Crystal & Space group & Functional & Result \\
\hline
CFKO₃Zn & #174 & r²SCAN & optical permittivity ε_opt 2.47; lowest Γ-point optical vibrational wavenumber 138 cm^-1; highest Γ-point phonon frequency including LO–TO splitting 1552 cm^-1; mean wavenumber of the polar vibrational modes 183 cm^-1 \\
ClIPb & #12 & r²SCAN & optical permittivity ε_opt 6.11 \\
zircon-type O₄PSc & #141 & r²SCAN & optical permittivity ε_opt 3.55 \\
KO₈P₂Sb & #148 & r²SCAN & optical permittivity ε_opt 2.71 \\
AlCs₂NaSb₂ & #72 & r²SCAN & optical permittivity ε_opt 6.53; lowest Γ-point optical vibrational wavenumber 46 cm^-1; highest Γ-point phonon frequency including LO–TO splitting 280 cm^-1 \\
LiNdO₆Ti₂ & #26 & r²SCAN & optical permittivity ε_opt 5.16; lowest Γ-point optical vibrational wavenumber 124 cm^-1; highest Γ-point phonon frequency including LO–TO splitting 872 cm^-1; mean wavenumber of the polar vibrational modes 216 cm^-1 \\
Ba₅O₆ & #8 & GGA-PBEsol & optical permittivity ε_opt 4.25; lowest Γ-point optical vibrational wavenumber 61 cm^-1; highest Γ-point phonon frequency including LO–TO splitting 921 cm^-1; mean wavenumber of the polar vibrational modes 118 cm^-1 \\
CaNaO₁₀SiTi₂V & #5 & r²SCAN & optical permittivity ε_opt 4.36; lowest Γ-point optical vibrational wavenumber 81 cm^-1; highest Γ-point phonon frequency including LO–TO splitting 990 cm^-1; mean wavenumber of the polar vibrational modes 141 cm^-1 \\